With PBE, we obtain for ordered W0.5Mo0.5N (Pmm2) an electronic density of states near the Fermi level (within about 0.2 eV) of 0.515 states/eV per atom and an average band velocity magnitude at EF of 5.528 10⁵ m/s.
With PBEsol, we obtain for Al2BP3 (P3m1) (-1.6% biaxial strain in the (0001) plane) a calculated smallest direct gap of 1.341 eV.
Calculations on LiNi3O4 (I4/mmm) with r2SCAN yield a largest atomic magnetic moment of 1.56 Bohr magnetons, a Js of 0.00 T and a magnitude of the spin polarisation P at the Fermi energy of 0.0 %.
With optB86b-vdW, we obtain for Li2CN2 (I4/mmm) a me* of 0.74 m_e.